DFT results

We ran HSE06 on orthorhombic NbPd₂ [Immm, orthorhombic] and found that its average DOS within approximately ±0.2 eV of the Fermi level is 0.482 states/eV per atom and its Fermi velocity averaged over the Fermi surface is 6.765 10⁵ m/s.
We ran optB88-vdW on GaAl3AsBi3 [P3m1] (on the lattice of GaAl3AsSb3) and found that its average DOS within approximately ±0.2 eV of the Fermi level is 0.070 states/eV per atom.
We ran r2SCAN on rhombohedral BaLa₂Ir [R-3m, rhombohedral] ((0001) plane strained biaxially by +0.5%) and found that its average DOS within approximately ±0.2 eV of the Fermi level is 0.871 states/eV per atom, its energy relative to the unstrained structure is 0.346 meV per atom and its mean in-plane stress σ_∥ (positive = tensile) is 0.301 GPa.
When rhombohedral LiGaSSe [R3m, rhombohedral] is calculated with v2-sregTM, the average DOS within approximately ±0.2 eV of the Fermi level is 0.080 states/eV per atom.
When a (11-20) surface slab of RbTeF₆ (film thickness ~8 Å, plane indexed on the ordered lattice) is calculated with r2SCAN (remark: doubtful: the average over energy may be far from the value at the Fermi level itself, and can even change the other way), the average DOS within approximately ±0.2 eV of the Fermi level is 0.637 states/eV per atom.
When tetragonal NbRhZn [I4mm, tetragonal] is calculated with r2SCAN, the average DOS within approximately ±0.2 eV of the Fermi level is 0.641 states/eV per atom, the Fermi velocity averaged over the Fermi surface is 2.927 10⁵ m/s, the Drude ħω_p (rms average over x, y and z) is 3.366 eV, the unscreened plasma energy in the basal plane is 3.263 eV, the Drude ħω_p (c-axis component) is 3.563 eV and the orientation-averaged ρλ product is 15.45 10⁻¹⁶ Ω m².
We ran HSE06 on the (110) cubic TiNbVIr surface [F-43m, cubic] (d_slab = 6.5 Å) and found that its average DOS within approximately ±0.2 eV of the Fermi level is 0.614 states/eV per atom.
We ran r2SCAN+SOC on the (11-20) trigonal Mg₂Y₃In surface [P-3m1, trigonal] (d_slab = 10.6 Å) and found that its average DOS within approximately ±0.2 eV of the Fermi level is 1.077 states/eV per atom.
We ran MVS on the (11-20) rhombohedral Mg₂Pd₄AuBi surface [R-3m, rhombohedral] (d_slab = 11.3 Å) and found that its average DOS within approximately ±0.2 eV of the Fermi level is 0.411 states/eV per atom.
We ran r2SCAN on tetragonal NpRh₂Ge₂ [I4/mmm, tetragonal] and found that its average DOS within approximately ±0.2 eV of the Fermi level is 0.501 states/eV per atom, its spin polarisation near the Fermi level is 17.88 % and its largest atomic spin magnetic moment is 3.958 μB.
When hexagonal TiNbSiC [P6₃mc, hexagonal] is calculated with SG4, the average DOS within approximately ±0.2 eV of the Fermi level is 0.396 states/eV per atom.
We ran LDA on tetragonal ScTiNi₂ [P4/mmm, tetragonal] and found that its average DOS within approximately ±0.2 eV of the Fermi level is 1.038 states/eV per atom and its Fermi velocity averaged over the Fermi surface is 3.179 10⁵ m/s.
We ran HISS on hexagonal molybdenum phosphide (MoP) [P-6m2, hexagonal] ((11-20) plane strained biaxially by +1%) and found that its average DOS within approximately ±0.2 eV of the Fermi level is 0.271 states/eV per atom, its Fermi velocity averaged over the Fermi surface is 8.266 10⁵ m/s, its energy relative to the unstrained structure is 4.993 meV per atom and its mean in-plane stress σ_∥ (positive = tensile) is 5.666 GPa.
We ran OFR2 on Heusler TiPd₂Sn and found that its average DOS within approximately ±0.2 eV of the Fermi level is 0.604 states/eV per atom and its Fermi velocity averaged over the Fermi surface is 3.601 10⁵ m/s.
We ran PBEsol on the (100) surface of BaIrNiAs2 [I-4m2] (4.0 Å film) and found that its average DOS within approximately ±0.2 eV of the Fermi level is 0.797 states/eV per atom.
We ran rMS-RPBEl on TiTaGaAl [Pmmm] and found that its average DOS within approximately ±0.2 eV of the Fermi level is 0.550 states/eV per atom and its Fermi velocity averaged over the Fermi surface is 5.153 10⁵ m/s.
When hexagonal Y₆NiGe₂ [P-62m, hexagonal] ((10-10) plane strained biaxially by -1%) is calculated with r2SCAN, the average DOS within approximately ±0.2 eV of the Fermi level is 1.325 states/eV per atom, the energy relative to the unstrained structure is 1.208 meV per atom and the mean in-plane stress σ_∥ (positive = tensile) is -0.735 GPa.
We ran LAK on orthorhombic Ti₂VSi₂Ge [Cmmm, orthorhombic] and found that its average DOS within approximately ±0.2 eV of the Fermi level is 0.545 states/eV per atom.
When orthorhombic Fe₂B₃ [Cmcm, orthorhombic] is calculated with LDA+SOC, the average DOS within approximately ±0.2 eV of the Fermi level is 0.832 states/eV per atom, the largest atomic spin magnetic moment is 1.269 μB and the magnitude of the largest atomic orbital magnetic moment is 0.008 μB.
We ran mBEEF on a (001) surface slab of SrIr₄Ga₂Ge₄ (film thickness ~9 Å, plane indexed on the ordered lattice) and found that its average DOS within approximately ±0.2 eV of the Fermi level is 0.410 states/eV per atom.
When tetragonal ScCu₅Sb [P4/mmm, tetragonal] is calculated with PBEsol+SOC, the average DOS within approximately ±0.2 eV of the Fermi level is 0.470 states/eV per atom.
When monoclinic Ca₂MnBiO₆ [C2/m, monoclinic] is calculated with r2SCAN (remark: not the ground state), the average DOS within approximately ±0.2 eV of the Fermi level is 0.189 states/eV per atom, the spin polarisation near the Fermi level is 5.63 % and the largest atomic spin magnetic moment is 2.737 μB.
We ran HISS on Sc2ZrGaC [P4/mmm] (on the lattice of Sc2TiGaC) and found that its average DOS within approximately ±0.2 eV of the Fermi level is 0.273 states/eV per atom.
When ScZr3 [Pmm2] is calculated with LDA (remark: doubtful: the average over energy may be far from the value at the Fermi level itself, and can even change the other way), the average DOS within approximately ±0.2 eV of the Fermi level is 0.981 states/eV per atom and the Fermi velocity averaged over the Fermi surface is 2.455 10⁵ m/s.